{"compound": "tetragonal CaCoNiGa2", "space_group": "P42/mmc", "method": "MACE-MPA-0 (machine-learned potential)", "lowest optical-branch frequency at the BZ center (negative for an imaginary mode) [cm^-1]": 59.57}
{"compound": "tetragonal TiRhCu2", "space_group": "I4/mmm", "method": "DFT (LDA)", "remark": "doubtful: differences from other cells or methods may come from unequal k-meshes, smearings or other settings", "lowest optical-branch frequency at the BZ center (negative for an imaginary mode) [cm^-1]": 168.5}
{"compound": "MgHgZnSe3", "space_group": "P3m1", "system": "-3% biaxial strain in the (11-20) plane", "method": "DFT (r2SCAN)", "lowest optical-branch frequency at the BZ center (negative for an imaginary mode) [cm^-1]": 25.24}
{"compound": "tetragonal In2Ga3As4Sb", "space_group": "I-4m2", "method": "DFT (PBEsol)", "lowest optical-branch frequency at the BZ center (negative for an imaginary mode) [cm^-1]": 31.46, "mean phonon thermal conductivity κph at a temperature of 300 K [W/(m·K)]": 7.783, "lattice thermal conductivity perpendicular to the c axis at 300 K [W/(m·K)]": 9.419, "average κL at 300 K (isotopically pure) [W/(m·K)]": 7.840}
{"compound": "tetragonal Hf4PbGe", "space_group": "I422", "method": "DFT (PBEsol)", "lowest optical-branch frequency at the BZ center (negative for an imaginary mode) [cm^-1]": 51.16}
{"compound": "AgCd2BO4", "space_group": "I-42m", "method": "WC", "lowest optical-branch frequency at the BZ center (negative for an imaginary mode) [cm^-1]": 39.09}
{"compound": "rhombohedral Zr2VIn3", "space_group": "R-3m", "method": "PET-OMat-S (machine-learned potential)", "lowest optical-branch frequency at the BZ center (negative for an imaginary mode) [cm^-1]": 30.05}
{"compound": "tetragonal In2Al2PAs3", "space_group": "P-4m2", "system": "+2% biaxial strain in the (110) plane", "method": "DFT (r2SCAN)", "lowest optical-branch frequency at the BZ center (negative for an imaginary mode) [cm^-1]": 59.16}
{"compound": "hexagonal MgPdGa", "space_group": "P-6m2", "method": "HSE12", "lowest optical-branch frequency at the BZ center (negative for an imaginary mode) [cm^-1]": 75.97}
{"compound": "SiSe2", "space_group": "P63mc", "method": "DFT (LDA)", "lowest optical-branch frequency at the BZ center (negative for an imaginary mode) [cm^-1]": 24.97}
{"compound": "Cd3Zn3Te5Se", "space_group": "Cm", "method": "r²SCAN+rVV10", "lowest optical-branch frequency at the BZ center (negative for an imaginary mode) [cm^-1]": 36.05}
{"compound": "triclinic ZnIn3PTe4", "space_group": "P1", "method": "DFT (PBEsol)", "lowest optical-branch frequency at the BZ center (negative for an imaginary mode) [cm^-1]": 54.76}